Simulation summary

PBEsol gives A15 Mo3Sn (Pm-3n) a unit cell volume (Z = 2) of 129.9 Å³.
LDA predicts that ZrGa₃ (Pm3̄m) has a unit cell volume (Z = 1) of 65.23 Å³ and a volume per atom of 16.31 Å³.